Simulation summary

[HSE12] Ba3Cu6Ge2Si [C2/m], biaxially strained by +2.25% in the (001) plane (remark: doubtful): energy relative to the unstrained structure = 9.922 meV atom⁻¹